DFT results

r²SCAN run on La2Ni5Zn5 in Pmmm finished: unscreened free-electron (Drude) plasma energy = 3.96 eV, smallest principal value of unscreened ħω_p = 3.32 eV, first (lowest) plasmon energy = 12.50 eV, plasmonic quality factor −ε_1/ε_2 at 633 nm = 0.36, solar-weighted absorptance of an optically thick sample = 36 %, luminous transmittance T_lum for a 10 nm thin film = 28 %
AM05 run on As2Cd3HgP2Sb4 in Cm finished: atomic volume = 23.7 A^3/atom
r2SCAN+D3(BJ) run on sulvanite-type Cu3Te4V in P-43m, titanium at the vanadium position, 1 in 4 finished: energy of substitution = -0.84 eV
r²SCAN run on BaRh2GaGe in I4mm finished: zz component of the Ga electric-field-gradient tensor in its principal axis system = 4.99 ×10²¹ V/m², EFG asymmetry (Ga) = 0.00, magnitude of C_Q(Ga) = 20.6 MHz, highest-frequency Ga NQR line = 10.3 MHz, zz component of the Ge electric-field-gradient tensor in its principal axis system = 4.80 ×10²¹ V/m², EFG asymmetry (Ge) = 0.00